* rhombohedral ZnBeSi2O6 (space group R-3): r2SCAN+rVV10 volume of the unit cell (hexagonal axes) 2246 Å³, number of formula units Z 18
* Rb2UBr6 (space group P21/c): r2SCAN+U volume of the unit cell 699.8 Å³, number of formula units Z 2